DFT results

intermetallic NbCo$_{2}$ (Fd$\bar{3}$m) / DFT (LDA) / unit cell volume: 288.0 Å³ / number of formula units Z: 8
Cs2TeSeS4 (P1) / DFT (r2SCAN) / unit cell volume: 278.3 Å³ / number of formula units Z: 1
BaIr2GaSn (P4/nmm) / DFT (r2SCAN) / unit cell volume (Z = 2): 217.6 Å³
C$_{6}$H$_{12}$N$_{2}$PdS$_{4}$ (P$\bar{1}$) / r²SCAN+rVV10 / unit cell volume: 271.3 Å³ / number of atoms in the cell: 25 / volume per atom: 10.85 Å³
Rh$_{2}$TaSi (rhodium tantalum silicide) (Cmcm) / DFT (r2SCAN) / unit cell volume: 230.4 Å³ / number of atoms in the cell: 16 / volume per atom: 14.40 Å³
Na$_{2}$Y$_{2}$V$_{3}$O$_{10}$ (sodium yttrium vanadium oxide) (I4/mmm) / PBE+U / unit cell volume: 407.3 Å³ / number of atoms in the cell: 34
AlB3N3P (R3m) / hybrid DFT (HSE06) / unit cell volume (hexagonal axes, 24 atoms): 203.2 Å³ / volume per atom: 8.465 Å³
ordered Hf$_{0.25}$Zr$_{0.75}$Cl$_{2}$ (Cm) / rVV10 / unit cell volume: 526.8 Å³ / number of atoms in the cell: 24